DFT results

- face-centered cubic palladium: HSE06 m_spin(Pd) 0.52 Bohr magnetons